Calculated properties

compound; space group; functional; result
Cu2Au5Ga2; C2/m; r²SCAN; DOS at E_F with SOC 0.27 per eV per atom
Pd2TeSe3; C2/m; r2SCAN+rVV10; DOS at E_F with SOC 0.40 per eV per atom
BO₂Tl; P4₁, no. 76; r²SCAN; second-order elastic constant C16 -0.5 GPa
Al₃Ga₃N₄P₂; P3m1, no. 156; PBEsol; electronic DOS in a window of about ±0.4 eV centered on the Fermi energy 0.072 states/eV per atom
Br₃Gd₅O₁₀Se₂; C2/m, no. 12; r2SCAN shifted to the HSE06 gap; "refractive index extrapolated to infinite wavelength 1.97; ε_∞ 3.90; index of refraction n for 589 nm light 2.01; optical anisotropy Δn in the long-wavelength limit 0.091; Δn at 589 nm 0.097; V_d 36"
Ag₂BaCuF₆; P2₁/c, no. 14; r2SCAN+U; net spin moment 0.10 μB per atom
C₂TiV₂; R3̄m, no. 166; r²SCAN; avg. Im ε_inter for λ from 800 to 2500 nm 41
FeNpO₆Ra₂; I4/mmm, no. 139; r2SCAN+U; cell volume per atom 15.4 A^3/atom